Calculated properties

ordered SrIn0.2Ga0.8 in P4/mmm, No. 123
functional: DFT-r2SCAN
resistivity times mean free path along worst axis: 103 ×10⁻¹⁶ Ω m²

PdTh2Se4 in Fdd2, No. 43
functional: r²SCAN+rVV10
volume: 25 Å³ per atom

Mn2Co2NiPtGa2 in P-4m2, No. 115
functional: DFT-r2SCAN
absorption of a small sphere in water (400 to 700 nm): 13 μm²/μm³
absorption of a small sphere in water (700 to 1350 nm): 9.1 μm²/μm³

LaNi2Si in R-3m, No. 166
functional: DFT-r2SCAN
mean ε2 of the transitions between bands from 800 to 2500 nm: 26.1
mean absorption of a small sphere in water from 700 to 1350 nm: 5.3 μm² per μm³
mean absorption of a small sphere in water from 400 to 700 nm: 21.0 μm² per μm³

cubic AlAs (110)/rock-salt MgO (100) interface
functional: r²SCAN+rVV10
work of separation: 0.544 J/m²
shortest distance across: 1.88 Å
interface dipole: 2.63 eV

Y4Pt4Ga in C2/m, No. 12
functional: DFT-HSE06
volume: 22 Å³ per atom

Hf4FeRu3 in Pmmm, No. 47
functional: DFT-r2SCAN
states at Fermi level with spin-orbit coupling: 0.21 per eV per atom
cohesive energy with spin-orbit coupling: 6.56 eV/atom

La2GeMoO8 in I-4, No. 82
functional: DD-RSH-CAM
calculated widest gap near the Fermi level: 5.182 eV
calculated gap between filled and empty levels: 5.182 eV

Fe23O25 in P-1, No. 2
functional: r²SCAN+U shifted to the HSE06 gap
refractive index at 589 nm (at 10° from c): 2.22
refractive index at 589 nm (at 35° from a): 2.31
refractive index at 589 nm (at 43° from b): 2.59

Hf2TeS6 in C2/m, No. 12, at 300 K
functional: r²SCAN+rVV10
cubic forces at classical thermal displacements percent of harmonic: 17
four phonon percent of heat carrying phonons scattering: 15
tunnelling percent of conductivity: 6

orthorhombic Ag2SO4 in Fddd, No. 70, Li_Ag defect, in the growth that favours it most
functional: r²SCAN with HSE06 band edges
formation energy with Fermi level in mid gap: 0.35 eV

Ge3SeS5 in R3, No. 146, on the lattice of Pt3SeS5
functional: rVV10
density of states within about 0.2 eV of the Fermi level: 0.212 states/eV per atom

La2PdCuGe2 in P-6m2, No. 187, at 6 GPa
functional: DFT-PBEsol
volume: 21 Å³ per atom

AgAlGeSe4 in I-4
functional: r²SCAN and r²SCAN+rVV10
largest Pockels coefficient: 5.78 pm/V
largest n3r: 98.4 pm/V
largest n3r over the permittivity along the field: 11.1 pm/V

CuNiCoSnS4 in P21/c, No. 14
functional: r²SCAN+rVV10
largest atomic moment: 2.13 μB
magnetisation: 0.00 T
size of the spin polarisation at Fermi level: 0.00 %
lead of parallel spins over the best other order: -25 meV per magnetic atom

Ba2RuNbO6 in Fm-3m, No. 225
functional: DFT-r2SCAN
net moment: 0.1 μB per atom

Fe6Cu3PdMn2 in P4/mmm, No. 123
functional: DFT-PBEsol
remark: doubtful
density of states within about 0.4 eV of the Fermi level: 0.979 states/eV per atom
spin polarisation near the Fermi level: -24.35 %
largest spin moment on one atom: 2.714 μB

half-Heusler VRuSb in F-43m
functional: r²SCAN shifted to the HSE06 gap
refractive index at long wavelengths: 4.76
electronic permittivity: 22.6
refractive index at 589 nm: 5.75
onset of direct absorption at 1 per μm: 1.75 eV
calculated onset above band gap: 0.58 eV
onset of direct absorption at 10 per μm: 1.75 eV

SrMg2Ag4 in I4/mmm, No. 139, (100) surface plane, 10.7 Å film
functional: DFT-PBEsol
surface energy: 1.0 J/m²

CoMn2O5 in P-1
functional: r²SCAN+U
largest atomic moment: 2.57 μB
magnetisation: 0.42 T
lead of parallel spins over the best other order: -50 meV per magnetic atom

KPd2 in Cmcm, No. 63
functional: DFT-r2SCAN
net moment: 0.0 μB per atom

ilmenite-type CdGeO3
functional: DFT-r2SCAN
rms displacement along one axis at 0 K (Cd): 0.037 Å
rms displacement along one axis at 0 K (Ge): 0.034 Å
rms displacement along one axis at 0 K (O): 0.053 Å

K2(SH)I in P21/m
functional: DFT-HSE06
calculated least direct gap: 4.70 eV
calculated band gap with spin-orbit coupling: 4.58 eV
calculated least direct gap with spin-orbit coupling: 4.58 eV

Li_i at the Si0.75Ge0.25/Si(110) heterointerface, 1.19×10¹⁴ per cm²
functional: DFT-HSE06
remark: the alloy is an ordered stand-in
energy relative to the main interface site (as an interstitial, in the interior of Si): 0.06 eV
energy relative to the main interface site (as an interstitial, in the interface): 0.00 eV
energy relative to the main interface site (as an interstitial, in the interior of Si0.75Ge0.25): -0.01 eV

Y2Ga7 in P-3m1, No. 164
functional: DFT-r2SCAN
electrons per atom (filled shells, Y 4d): 2.1
band centre from the Fermi level (filled shells, Y 4d): -2.61 eV
electrons per atom (filled shells, Ga 4s): 1.0
band centre from the Fermi level (filled shells, Ga 4s): -6.66 eV
electrons per atom (filled shells, Ga 4p): 2.1
band centre from the Fermi level (filled shells, Ga 4p): -3.88 eV

Li4CuSi in P4/mmm, No. 123
functional: HISS
calculated band gap: 0.0 eV

In2S3 in R3m, No. 160, no spin
functional: r²SCAN+rVV10
calculated band gap: 1.6 eV
experimental value: In2S3 (β, I41/amd): band gap 2.1 eV (indirect)

Y2ScIn2 in P4/mbm, No. 127
functional: DFT-r2SCAN
reflectance (450 nm): 38 %
reflectance (550 nm): 40 %
reflectance (633 nm): 49 %
reflectance (650 nm): 52 %

CrRhBr6 in C2, No. 5
functional: r²SCAN+U+rVV10
hole mass (at 8° from c): 2.3 m_e
hole mass (along b): 3.2 m_e
hole mass (at 8° from the normal to the bc plane): 4.8 m_e

NaCaGeBr5 in C2/c
functional: r²SCAN+rVV10
nearest neighbours (Ge–Br): 2.53 Å
nearest neighbours (Ca–Br): 2.85 Å
nearest neighbours (Na–Br): 2.94 Å

Nb5Al3B in P63/mcm, No. 193
functional: DFT-r2SCAN
reflectance (450 nm): 51 %
reflectance (550 nm): 57 %
reflectance (633 nm): 59 %
reflectance (650 nm): 59 %

KPbVO4 in Pnma, No. 62
functional: DFT-r2SCAN
field gradient Vzz (V): -1.22 ×10²¹ V/m²
field gradient's asymmetry (V): 0.14
quadrupole coupling size (V): 1.53 MHz
highest NQR line (V): 0.327 MHz